Calculated properties

formula, space group, method, Mn spin moment magnitude (with SOC) [μ_B], Pd spin moment magnitude (with SOC) [μ_B]
intermetallic Mn2PdAu5, Pbam, DFT (r2SCAN), 4.35, 0.14